Al₃Ba₃Si₂ (No. 63), (001) slab by r2SCAN → surface energy 0.62 J/m²